Computed values

Calculations on amorphous Si0.54Sr0.37Y0.09O0.81N0.52 with a learned potential yield a mass per unit volume of 3.733 g cm⁻³, an atom density of 69.021 atoms/nm³ and a ⟨CN_cation⟩ of 5.291.

Calculations on Sc8MnGa2 (Immm) with DFT-r2SCAN yield a Sc 3d PDOS per atom integrated over occupied states of 1.9, a DOS-weighted average of E − EF over occupied Sc 3d states of -1.09 eV, a Mn 3d PDOS per atom integrated over occupied states of 5.5, a DOS-weighted average of E − EF over occupied Mn 3d states of -2.97 eV, a Ga 4s PDOS per atom integrated over occupied states of 1.3 and a DOS-weighted average of E − EF over occupied Ga 4s states of -6.49 eV.

Calculations on tetragonal TiNbRu2 (No. 123) (strained +3.6% in shear between [100] and [001]) with DFT-r2SCAN yield a softest optical mode frequency at q = 0 (negative if unstable) of 110.8 cm⁻¹.

Calculations on rhombohedral Cd7STe6 (No. 160) ((0001) biaxial strain, ε = -0.5%) with DFT-HSE06 yield a mean atomic volume of 33.6 A^3/atom.

With SevenNet-l3i5 (machine-learned potential), we obtain for Ga3BN2P2 (P3m1) a mean atomic volume of 13.6 A^3/atom.

Calculations on TaN (I41md) (+0.8% biaxial strain in the (001) plane) with SevenNet-l3i5 (machine-learned potential) yield an energy relative to the unstrained structure of 3.152 meV atom⁻¹ and an average in-plane stress (tensile positive) of 5.728 GPa.

Calculations on orthorhombic NiRhB (No. 43) with DFT-r2SCAN yield a formation energy of -0.26 eV atom⁻¹.

With DFT-r2SCAN, we obtain for marcasite FeTe2 a theoretical density of 8.143 g cm⁻³, a ⟨dNN⟩ of 2.552 Å, an a-axis length of 5.243 Å, a cell length b of 6.241 Å, a c of 3.877 Å and a mean distance between the tellurium site and the 4 closest atoms of 2.648 Å. When it is measured, the density is 8.094 g/cm³ (300 K) and a = 5.26 Å (ε, oP6, on the paper's own axes).

With r²SCAN with HSE06 band edges, we obtain for Cu on the Mg site (Cu_Mg) in monoclinic Li4Ca2MgSi2N6 (No. 12) a full width at half maximum of the emission band at 300 K for hole capture at charge -1 of 0.61 eV.

Calculations on tetragonal CsRbCaBr4 (No. 107) with r²SCAN+rVV10 shifted to the HSE06 gap yield a static refractive index n(0) of 1.67, an ε∞ of 2.79, an index of refraction at 589 nm of 1.70, an optical birefringence (λ → ∞) of 0.007, an optical birefringence at 589 nm of 0.007 and a νd of 35.

Calculations on a neutral Se vacancy (V_Se) in rhombohedral Pb4Bi2Se7 (No. 166) (Se-rich limit) with DFT-r2SCAN yield a ΔEf of 1.97 eV.

Calculations on the tetragonal AgZn2AlTe4(110) surface (No. 121) (AgAlTe2-terminated, with Te beneath and, on the other side, Te-terminated, with 2 Zn beneath) with r²SCAN+rVV10 yield a mean specific surface energy of 0.44 J m-2 and an average of the principal surface stresses (mean of both faces, tension positive) of 0.4 N/m.

With DFT-r2SCAN, we obtain for Ce2Pt7Si4 (Pnma) a partial DOS of Ce 5d states at EF per eV and Ce atom of 0.36, a partial DOS of Ce 4f states at EF per eV and Ce atom of 1.81, a partial DOS of Pt 5d states at EF per eV and Pt atom of 0.18 and a partial DOS of Si 3p states at EF per eV and Si atom of 0.25.

With r²SCAN+rVV10, we obtain for rhombohedral CdI2 (No. 166) a first-neighbor distance r(Cd–I) of 2.99 Å.

With r²SCAN+rVV10, we obtain for NiCoMnS3 (P21/m) a second-order elastic constant C11 of 40.5 GPa, a second-order elastic constant C12 of 16.0 GPa, a second-order elastic constant C13 of 26.1 GPa, a second-order elastic constant C22 of 108 GPa, a second-order elastic constant C23 of 17.1 GPa and a second-order elastic constant C33 of 82.6 GPa.

Calculations on monoclinic CsAgHfS3 (No. 11) with DFT-HSE06 yield a computed Eg (direct) of 1.89 eV, a computed band gap in the presence of spin-orbit coupling of 1.81 eV and a computed lowest direct bandgap including spin-orbit interaction of 1.88 eV.

Calculations on tetragonal CaPtAuGe2 (No. 129) with DFT-r2SCAN yield a L* value of 79, an a* (CIELAB colour) of 1, a b* value of 6 and a chroma in the CIE L*a*b* colour space of 6.

Calculations on rhombohedral ScNi3 (No. 166) with DFT-r2SCAN yield a Js of 0.15 T and an electron spin polarisation at εF of -45 %.

Calculations on triclinic C29H29NO8S2 (No. 1) with r²SCAN+rVV10 yield a second-order elastic constant C24 of 1.4 GPa, a second-order elastic constant C25 of 0.4 GPa, a second-order elastic constant C26 of -2.0 GPa, a second-order elastic constant C34 of -0.3 GPa, a second-order elastic constant C35 of 1.0 GPa and a second-order elastic constant C36 of 0.5 GPa.

Calculations on a Te vacancy (V_Te) in triclinic ZnIn2TeSe3 (No. 1) with r²SCAN+rVV10 with HSE06 band edges yield a zero-phonon line for electron capture in charge state +2 of 1.08 eV and a classical barrier for electron capture by multiphonon emission at a center of charge +2 of 0.00 eV.

With DFT-r2SCAN, we obtain for orthorhombic CuCrZrS4 (No. 74) a Pugh ratio (K/G) of 2.26, a longitudinal wave speed cL of 5.82 km/s, a transverse sound velocity of 3.07 km/s, a mean sound speed of 3.43 km/s, a Debye characteristic temperature of 384 K and a minimal lattice thermal conductivity (k_min) of 0.94 W/mK.

With r²SCAN+rVV10, we obtain for a cubic FeNi3(100)/orthorhombic Ti9Se2(010) junction a W_sep of 3.77 J m-2 and a shortest interfacial contact distance of 2.39 Å.

Calculations on IrF3 (R-3c) (at 600 K) with DFT-r2SCAN yield a single-grain lattice thermal conductivity κl (a axis, 100 nm grain) of 7.4 W/mK, a lattice thermal conductivity κL of an individual 100 nm crystallite along the b axis of 7.4 W/mK and a lattice thermal conductivity κL of an individual 100 nm crystallite along the c axis of 11 W/mK.

Calculations on tetragonal SrAu2In2 (No. 139) with DFT-r2SCAN yield a 450 nm reflectance of 50 %, a 550 nm reflectance of 68 %, a 633 nm reflectance of 70 % and a 650 nm reflectance of 69 %.

Calculations on Y4HfZrN6 (C2/m) (-3.6% biaxial strain in the (001) plane) with DFT-r2SCAN yield a softest optical mode frequency at q = 0 (negative if unstable) of 132.2 cm⁻¹.

Calculations on monoclinic MnSbSe (No. 14) with DFT-HSE06 yield a computed energy gap for one spin direction of 1.17 eV.

Calculations on Li on the Cd site (Li_Cd) in hexagonal CdS (No. 186) (Wyckoff 2b, x = 1/3, y = 2/3, z = 0.83, at the chemical potential limit most favourable to the defect) with r²SCAN+rVV10 with HSE06 band edges yield an E_form at the VBM (q = +1) of 1.10 eV, an E_form at the VBM (q = 0) of 1.17 eV and an E_form at the VBM (q = -1) of 1.51 eV.

With DFT-r2SCAN, we obtain for tetragonal Ta2CrB2 (No. 127) an ωp of 2.43 eV, a root mean square (RMS) electron velocity on the Fermi surface of 2.97 ×10⁵ m/s, a product of electrical resistivity ρ and carrier mean free path λ of 29.1 ×10⁻¹⁶ Ω m², a minimum unscreened plasma frequency of 2.28 eV, a largest principal value of ωp of 2.70 eV and a ρ0λ along the best axis of 22.3 ×10⁻¹⁶ Ω m².

With DFT-r2SCAN, we obtain for tetragonal Zr4RuRh3 (No. 139) an optical absorption per unit volume of a small spherical particle in water between 400 and 700 nm of 15 μm²/μm³ and an optical absorption per unit volume of a small spherical particle in water between 700 and 1350 nm of 6.5 μm²/μm³.

Calculations on orthorhombic BaVN3 (No. 63) with LAK (remark: doubtful: it includes the strain energy of another functional's geometry) yield a formation energy of -1.00 eV atom⁻¹.

Calculations on Sc6GaAl (Pm-3) with DFT-r2SCAN yield a computed VBM–CBM gap of 0.00 eV.

Calculations on monoclinic K2Rh2NpSe6 (No. 12) with r²SCAN+rVV10 shifted to the HSE06 gap yield a static refractive index n(0) of 2.91, an ε∞ of 8.46, an index of refraction at 589 nm of 3.72, an optical birefringence (λ → ∞) of 0.475, an optical birefringence at 589 nm of 1.217 and a threshold energy for direct absorption of 1 per micrometer of 1.87 eV.